Calculated properties

ThZrTiO6 [No. 8], uniaxial strain ∥ [100]: -1.6%
functional: DD-RSH-CAM+SOC
theoretical band gap: 6.4 eV